First-principles data

Crystal  Space group  Functional  Result
Ti2SiGe3  No. 38  SCAN  cell volume 185.1 Å³; number of formula units Z 2
TiGe  No. 216  PET-OMAD-S (machine-learned potential)  cell volume 191.9 Å³; number of atoms in the cell 8; volume per atom 23.99 Å³
CdHg6SeTe2S4  Cm  Stillinger-Weber (force field)  cell volume 775.2 Å³; number of atoms in the cell 28
Cd7S2Se2Te3  C2/m  GGA-PBEsol  cell volume 662.2 Å³; number of formula units Z 2; volume per atom 23.65 Å³